Calculations on KAg [R-3m, rhombohedral] with r²SCAN yield a unit cell volume (hexagonal axes) of 509.3 Å³, a number of atoms in the cell of 12 and a volume per atom of 42.44 Å³.
With r²SCAN, we obtain for V3Mn2 [P4/nmm, tetragonal] a unit cell volume (Z = 2) of 133.4 Å³ and a volume per atom of 13.34 Å³.
With HSE, we obtain for Cs2KZrOF5 [I4mm, tetragonal] a unit cell volume (20 atoms) of 411.7 Å³.
With HSE, we obtain for Ba2CuAs [Fm-3m, cubic] a unit cell volume of 500.0 Å³ and a number of atoms in the cell of 16.
Calculations on CaH2 [Fm-3m, cubic] with GGA-PBEsol yield a unit cell volume (12 atoms) of 154.6 Å³.
With PET-OMAD-S+D3(BJ) (machine-learned potential), we obtain for InGa5Al2S8 [P3m1, trigonal] a unit cell volume (16 atoms) of 332.0 Å³ and a volume per atom of 20.75 Å³.
Calculations on LaScAu [Pnma, orthorhombic] with r²SCAN yield a unit cell volume (Z = 4) of 312.8 Å³.
Calculations on Mg9S8F2 [P-4m2] with GGA-PBE yield a unit cell volume of 341.6 Å³, a number of atoms in the cell of 19 and a volume per atom of 17.98 Å³.
With r²SCAN+U, we obtain for Mg3Mo7O24 [P-1, triclinic] a unit cell volume (Z = 2) of 1141 Å³ and a volume per atom of 16.78 Å³.
Calculations on Cd4SeTe3 [P-4m2, tetragonal] with r²SCAN yield a unit cell volume of 268.7 Å³ and a number of formula units Z of 1.
Calculations on K11Mn4O16 [I-42m, tetragonal] with r²SCAN+U yield a unit cell volume of 1076 Å³ and a number of atoms in the cell of 62.
With GGA-PBEsol, we obtain for Pt2Ag3 [I4/mmm] a unit cell volume (Z = 2) of 158.5 Å³.
Calculations on LiPr2Ir2 [Immm, orthorhombic] with GGA-PBEsol yield a unit cell volume (10 atoms) of 209.8 Å³ and a volume per atom of 20.98 Å³.
With BEEF-vdW, we obtain for Ti3S2Se2Te2 [P3m1, trigonal] a unit cell volume of 221.4 Å³ and a number of atoms in the cell of 9.
With HSE, we obtain for Cd3HgSn4Se4 [P3m1, trigonal] (remark: doubtful: this method may have relaxed the cell to another structure than the given one) a unit cell volume of 353.3 Å³ and a number of atoms in the cell of 12.
Calculations on Sn2GeSi [C2/m] with DFT-LDA yield a unit cell volume of 419.2 Å³ and a number of formula units Z of 4.
Calculations on La4FeOS6 [P6_3mc, hexagonal] with r²SCAN yield a unit cell volume (24 atoms) of 532.3 Å³.
Calculations on Ti3TlBi5 [P6/mmm] with r²SCAN+rVV10 yield a unit cell volume (9 atoms) of 254.1 Å³.
With PET-OMAD-S (machine-learned potential), we obtain for Ga2O3 [R-3, rhombohedral] a unit cell volume (hexagonal axes, 30 atoms) of 306.3 Å³.
With MACE-MPA-0 (machine-learned potential), we obtain for SrMgYWO6 [Cm, monoclinic] a unit cell volume of 269.9 Å³ and a number of atoms in the cell of 20.
Calculations on SrCaIrAuIn4 [P1, triclinic] with GGA-PBEsol yield a unit cell volume (16 atoms) of 372.6 Å³.
Calculations on Nb5Pd2 [I4/mmm, tetragonal] with MACE-MPA-0 (machine-learned potential) yield a unit cell volume (Z = 2) of 242.2 Å³.
Calculations on Nb3Ru4Ag [I4/mmm] with SevenNet-0 (machine-learned potential) yield a unit cell volume of 258.1 Å³ and a number of formula units Z of 2.
With GGA-PBEsol, we obtain for CsRbInBr5 [Pmmm, orthorhombic] a unit cell volume of 311.2 Å³ and a number of atoms in the cell of 8.